First-principles data

Compound; Symmetry; Functional; Remark; Result
Ca2TiWO6; P2_1/c, monoclinic; r2SCAN+U; -; "D_calc 5.83 g cm⁻³; energy relative to competing phases 51 meV atom⁻¹"
Mg2ScCr3S8; R-3m, rhombohedral; r2SCAN meta-GGA; -; spacing between the uppermost valence band and the next one of like spin 0.05 eV
BaSnTe2; R-3m, rhombohedral; DFT (PBEsol); doubtful; static k value 31.2
CoNiRh4Ga2; P4/mmm, tetragonal; r2SCAN meta-GGA; -; "magnetisation μ0M 0.56 T; spin polarisation P(EF) -57 %"
Ba4NiO6; R-3c, rhombohedral; HSE06 hybrid DFT; -; "electronic part of the relative permittivity (εel) 4.66; refractive index 2.16; birefringence δ 0.036; reflectance R (hν < Eg) 0.135; electronic polarizability 24.4 Å³ per formula unit"
Sc4Co3; R-3m, rhombohedral; HSE06 hybrid DFT; -; "elastic tensor component C33 129.3 GPa; elastic tensor component C44 63.15 GPa; polycrystalline Poisson's ratio ν (Hill average) 0.317; isotropic aggregate VP 5.605 km s⁻¹; polycrystalline transverse sound velocity 2.899 km s⁻¹; θD^el 378.1 K"
Sr3V(BO3)3; R-3, rhombohedral; HSE06 hybrid DFT; -; calculated minimum direct energy gap 3.24 eV
Pd2CuAl3; P-3m1, trigonal; vdW-DF; -; mean density of states in a window of roughly ±0.2 eV centred on EF 0.233 states/eV per atom